Calculated properties

Within BEEF-vdW, Mg₂Ru₃In in Cmmm, No. 65 is found to have a unit cell volume of 193.4 Å³ and a number of atoms in the cell of 12. Within r2SCAN meta-GGA, Cu₄AuZn in P2₁/m, No. 11 is found to have a unit-cell volume (Z = 2) of 153.6 Å³ and a volume per atom of 12.80 Å³.